{"formula": "GaTaO4", "sg": "C2/m", "case": "electrons", "xc": "HSE06+SOC", "300 K Seebeck coefficient when doped to 1e+18 carriers per cubic centimeter [μV/K]": -578, "300 K Seebeck coefficient when doped to 1e+19 carriers per cubic centimeter [μV/K]": -380, "300 K Seebeck coefficient when doped to 1e+20 carriers per cubic centimeter [μV/K]": -192, "300 K Seebeck coefficient when doped to 1e+21 carriers per cubic centimeter [μV/K]": -55}
{"formula": "Na3AlP2", "sg": "Ibam", "case": "electrons", "xc": "r2SCAN+SOC", "300 K Seebeck coefficient when doped to 1e+18 carriers per cubic centimeter [μV/K]": -471, "300 K Seebeck coefficient when doped to 1e+19 carriers per cubic centimeter [μV/K]": -277, "300 K Seebeck coefficient when doped to 1e+20 carriers per cubic centimeter [μV/K]": -117, "300 K Seebeck coefficient when doped to 1e+21 carriers per cubic centimeter [μV/K]": -38}
{"formula": "BaSr2CaTe4", "sg": "P2/m, #10", "xc": "r2SCAN+rVV10", "rms vibrational amplitude of Ca in the a direction at 298 K [Å]": 0.123, "rms displacement u_rms of Ca along [010] at T = 298 K [Å]": 0.122, "rms thermal displacement of Ca atoms parallel to c at 298 K [Å]": 0.119, "rms vibrational amplitude of Te in the a direction at 298 K [Å]": 0.109, "rms displacement u_rms of Te along [010] at T = 298 K [Å]": 0.107, "rms thermal displacement of Te atoms parallel to c at 298 K [Å]": 0.109}
{"formula": "BaGd2ZnO5", "sg": "Pnma", "xc": "r2SCAN", "volume scaling exponent of the magnetic moment": 0.02, "bulk modulus B [GPa]": 133}
{"formula": "WTa2Ru5", "sg": "Fmm2, #42", "xc": "PBEsol", "volume per atom [Å^3/atom]": 14.7}
{"formula": "La5Sn3", "sg": "P63/mcm", "xc": "r2SCAN", "volume per atom [Å^3/atom]": 34.8}
{"formula": "AuGa2 on BAs(110)", "xc": "r2SCAN with HSE06 band edges", "remark": "this method failed a lab check: a barrier's change between two contacts on one III–V crystal; this method failed a lab check: a barrier's change between two nitrides or other such compounds on Si or Ge", "Schottky barrier height for electrons [eV]": 1.60, "Schottky barrier height for holes [eV]": 0.163}
{"formula": "SrZnSbF", "sg": "P4/nmm, #129", "case": "at 300 K", "xc": "r2SCAN", "remark": "These force constants put the top of the spectrum at 290 cm⁻¹, where frozen waves give 316, so the fit is doubtful", "phonon frequency below which 50% of the heat is carried [cm-1]": 46, "phonon frequency below which 90% of the heat is carried [cm-1]": 104}
{"formula": "Mo3MnAl2C2", "sg": "P3m1", "case": "(11-20) surface, 4.4 Å film", "xc": "PBEsol", "specific surface energy [J m⁻²]": 2.76}
{"formula": "Zr2Ni3Zn9", "sg": "C2/c, #15", "xc": "r2SCAN", "unscreened plasma frequency [eV]": 2.47, "root-mean-square Fermi velocity [×10⁵ m/s]": 2.93, "resistivity–mean free path product (ρλ) [×10⁻¹⁶ Ω m²]": 26.1, "minimum unscreened plasma frequency [eV]": 2.22, "maximum Drude plasma frequency [eV]": 2.71, "ρλ along the most favorable axis [×10⁻¹⁶ Ω m²]": 22.2}
{"formula": "IrPt2PdSi4", "sg": "Pm, #6", "case": "-2.4% uniaxial strain along [001]", "xc": "PET-OMAD-S (machine-learned potential)", "strain energy per atom [meV per atom]": 4.862, "uniaxial tensile stress (negative in compression) [GPa]": -4.338}
{"formula": "PtAg3", "sg": "Pm-3m", "xc": "LDA", "formation energy per atom [eV/atom]": 0.01}
{"formula": "ScTaRuIr", "sg": "F-43m, #216", "case": "193Ir Mössbauer spectrum", "xc": "r2SCAN", "iridium isomer shift referenced to metallic iridium [mm/s]": 1.48, "ΔEQ(Ir) [mm/s]": 0.00}
{"formula": "ScHfCu2", "sg": "P4/mmm, #123", "xc": "r2SCAN", "remark": "metallic, and in good metals electrons carry most of the heat", "Pugh's ratio B/G": 2.45, "P-wave velocity VP [km/s]": 4.45, "shear sound velocity [km/s]": 2.29, "Debye-averaged speed of sound [km/s]": 2.56, "TD [K]": 297, "theoretical minimum κL [W/(m K)]": 0.76}
{"formula": "L10 VIr", "sg": "P4/mmm, #123", "case": "Pb at the Ir position (Pb_Ir), 1 in 16", "xc": "SG4", "density of electronic states g(E) within roughly 0.4 eV on either side of the Fermi level [states/eV per atom]": 0.949}
{"formula": "Rb3Rh2Br9", "sg": "P63/mmc", "xc": "r2SCAN+rVV10 shifted to the HSE06 gap", "refractive index extrapolated to infinite wavelength": 2.05, "high-frequency relative permittivity": 4.20, "optical constant n at 589 nm": 2.17, "static electronic birefringence": 0.034, "birefringence at 589 nm": 0.043, "threshold energy for direct absorption of 1 per micrometer [eV]": 2.63}